| Formula | Symmetry | Method | Cell volume (hexagonal axes) [Å³] | Number of formula units Z | Volume per atom [Å³] |
|---|---|---|---|---|---|
| Ga5P3Sb2 | No. 160 | PBEsol0 | 688.1 | 3 | 22.94 |